Simulation summary

[r2SCAN+SOC] Ba2InAuAs2 (No. 187): cell volume V (Z = 1) = 178.4 Å³
[r2SCAN] Ag2AlGaSTe3 (No. 1): cell volume (8 atoms) = 224.5 Å³
[r2SCAN] MgPd2Cu (No. 225): volume of the conventional unit cell (Z = 4) = 227.4 Å³, volume per atom = 14.21 Å³
[r2SCAN] cubic RuTe2: unit cell volume = 267.2 Å³, number of atoms in the cell = 12, volume per atom = 22.27 Å³